Calculations on MoW₂Ta₂ (space group No. 107) with HSE06 hybrid DFT yield a conventional cell volume of 164.9 Å³ and a number of formula units Z of 2. With DFT (PBE), we obtain for rocksalt ScAs (space group No. 225) a conventional cell volume (Z = 4) of 165.4 Å³. Calculations on Ag₆CaGe₂ (space group No. 123) with HSEsol+SOC yield a conventional cell volume of 167.5 Å³ and a number of formula units Z of 1. Calculations on Fe₂TiB₄ (space group No. 71) with r2SCAN meta-GGA yield a conventional cell volume (14 atoms) of 116.6 Å³. Calculations on ScSbO₄ (space group No. 14) with DFT (PBEsol) yield a conventional cell volume of 142.1 Å³ and a number of atoms in the cell of 12. With HSE06 hybrid DFT, we obtain for Cu₄NiIr₅ (space group No. 156) a conventional cell volume (10 atoms) of 131.2 Å³ and a volume per atom of 13.12 Å³. Calculations on MgGe₂O₄ (space group No. 74) with DFT-LDA yield a conventional cell volume of 314.2 Å³ and a number of atoms in the cell of 28. With PET-OMAD-S (machine-learned potential), we obtain for TlTe₂ (space group No. 12) a conventional cell volume of 399.2 Å³, a number of atoms in the cell of 12 and a volume per atom of 33.27 Å³.